Crystal, Space group, Method, Formation energy [eV per atom]
K2CuPu3O12, No. 12, DFT-r2SCAN, -2.22
Nb5Ge4, No. 62, DFT-PBEsol, -0.48